Calculated properties

Compound & Space group & Method & Result \\
\hline
Ni5CuSe6 & R-3 & LDA & unit-cell volume (hexagonal axes) 525.8 Å³; number of formula units Z 3; volume per atom 14.61 Å³ \\
hexagonal LaSn$_3$ & P6$_3$/mmc & r²SCAN & unit-cell volume (8 atoms) 225.0 Å³ \\
monoclinic Cs$_2$SrSiS$_4$ & P2$_1$/c & r²SCAN & unit-cell volume 962.6 Å³; number of atoms in the cell 32 \\
monoclinic Cu$_2$HgSn$_2$O$_4$ & Cm & r²SCAN+rVV10 & unit-cell volume 1937 Å³; number of atoms in the cell 144 \\
RbO & Immm & r²SCAN & unit-cell volume (8 atoms) 177.5 Å³ \\
Ag2ZnGeSe2Te2 & C2 & PBEsol & unit-cell volume (16 atoms) 429.5 Å³ \\
Ir4InSn6 & I-42m & r²SCAN & unit-cell volume 470.4 Å³; number of atoms in the cell 22 \\
monoclinic LiInPu$_2$Cl$_8$ & P2/m & r²SCAN+rVV10 & unit-cell volume 346.9 Å³; number of formula units Z 1 \\
B3 ZnO & - & rigid-ion Morse (force field) & unit-cell volume 93.24 Å³; number of atoms in the cell 8 \\
orthorhombic SrMgPdSi$_2$ & F222 & PBEsol & unit-cell volume 385.3 Å³; number of atoms in the cell 20 \\
hexagonal Ti$_4$ZnSnN$_2$ & P$\bar{6}$m2 & LDA & unit-cell volume (Z = 1) 104.3 Å³; volume per atom 13.04 Å³ \\
Sn2Hg3Se2Te3 & C2/m & PBEsol & unit-cell volume 533.3 Å³; number of atoms in the cell 20 \\
tetragonal Ac$_2$ThO$_4$Br$_2$ & I4/mmm & r²SCAN+rVV10 & unit-cell volume (Z = 2) 363.4 Å³; volume per atom 20.19 Å³ \\
cubic HfO$_2$ & Fm$\bar{3}$m & LDA & unit-cell volume (12 atoms) 124.2 Å³; volume per atom 10.35 Å³ \\
orthorhombic Ti$_3$Ge$_7$O$_{20}$ & Cmmm & r²SCAN & unit-cell volume 581.4 Å³; number of formula units Z 2 \\
4H-Ge & - & r²SCAN & unit-cell volume 182.9 Å³; number of atoms in the cell 8 \\